Computed values

Crystal & Symmetry & Method & Convex hull distance ΔE_hull [meV per atom] & Atomization energy per atom [eV atom⁻¹] & Total DOS at the Fermi energy [per eV per atom] & γ_bare [mJ/(mol K²)] & Density ρ [g/cc] & ΔEf with SOC [eV atom⁻¹] \\
\hline
tetragonal Ge4Ir3NiY2 & P-4m2, No. 115 & r²SCAN & 61 & 5.74 & 0.45 & 10.7 & 10.51 & -0.759 \\